{"compound": "wadeite-type potassium tetrasilicate", "system": "conduction-band electrons", "method": "HSE06 + SOC", "peak thermoelectric power factor per relaxation time at room temperature [×10¹⁰ W/(m K² s)]": 2.9, "peak thermoelectric power factor per relaxation time at 600 K [×10¹⁰ W/(m K² s)]": 7.7, "peak thermoelectric power factor per relaxation time at 900 K [×10¹⁰ W/(m K² s)]": 15}
{"compound": "InZnAgTe3", "space_group": "Cm, #8", "system": "conduction-band electrons", "method": "r²SCAN + SOC", "remark": "The undoped crystal's own electrons and holes change the coefficient by 10 μV/K or more up to 10¹⁸ per cm³ at 900 K, and the second set's often at heavier doping and lower temperature too. Those values hang on the gap, and on giving electrons and holes the same relaxation time. r2SCAN usually makes a gap too narrow. HSE06 gives these bands a gap of 0.87 eV", "peak thermoelectric power factor per relaxation time at room temperature [×10¹⁰ W/(m K² s)]": 4.0, "peak thermoelectric power factor per relaxation time at 600 K [×10¹⁰ W/(m K² s)]": 14, "peak thermoelectric power factor per relaxation time at 900 K [×10¹⁰ W/(m K² s)]": 28}
{"compound": "Ca3Te2Se", "space_group": "Immm, #71", "system": "conduction-band electrons", "method": "HSE06 + SOC", "peak thermoelectric power factor per relaxation time at room temperature [×10¹⁰ W/(m K² s)]": 10, "peak thermoelectric power factor per relaxation time at 600 K [×10¹⁰ W/(m K² s)]": 27, "peak thermoelectric power factor per relaxation time at 900 K [×10¹⁰ W/(m K² s)]": 46}
{"compound": "CsNbP2O8", "space_group": "C2/m, #12", "system": "free holes", "method": "HSE06 + SOC", "remark": "The holes are so heavy that they may hop rather than move in bands, which the calculation assumes", "peak thermoelectric power factor per relaxation time at room temperature [×10¹⁰ W/(m K² s)]": 7.8, "peak thermoelectric power factor per relaxation time at 600 K [×10¹⁰ W/(m K² s)]": 10, "peak thermoelectric power factor per relaxation time at 900 K [×10¹⁰ W/(m K² s)]": 11}
{"compound": "Bi2Ca2O5", "space_group": "P21/c, #14", "system": "conduction-band electrons", "method": "r²SCAN + SOC", "peak thermoelectric power factor per relaxation time at room temperature [×10¹⁰ W/(m K² s)]": 10, "peak thermoelectric power factor per relaxation time at 600 K [×10¹⁰ W/(m K² s)]": 19, "peak thermoelectric power factor per relaxation time at 900 K [×10¹⁰ W/(m K² s)]": 24}
{"compound": "wurtzite zinc telluride", "system": "conduction-band electrons", "method": "HSE06 + SOC", "peak τ-scaled power factor σS²/τ at room temperature under the constraint abs(S) ≥ 100 μV K⁻¹ [×10¹⁰ W/(m K² s)]": 1.9, "peak τ-scaled power factor σS²/τ at 600 K under the constraint abs(S) ≥ 100 μV K⁻¹ [×10¹⁰ W/(m K² s)]": 67}
{"compound": "ordered CdTe0.75S0.25", "space_group": "Pmm2, #25", "system": "free holes", "method": "HSE06 + SOC", "peak thermoelectric power factor per relaxation time at room temperature [×10¹⁰ W/(m K² s)]": 5.5, "peak thermoelectric power factor per relaxation time at 600 K [×10¹⁰ W/(m K² s)]": 14, "peak thermoelectric power factor per relaxation time at 900 K [×10¹⁰ W/(m K² s)]": 23}
{"compound": "BiLaSr2O6", "space_group": "R-3, #148", "system": "free holes", "method": "r²SCAN + SOC", "peak thermoelectric power factor per relaxation time at room temperature [×10¹⁰ W/(m K² s)]": 24, "peak thermoelectric power factor per relaxation time at 600 K [×10¹⁰ W/(m K² s)]": 34, "peak thermoelectric power factor per relaxation time at 900 K [×10¹⁰ W/(m K² s)]": 37}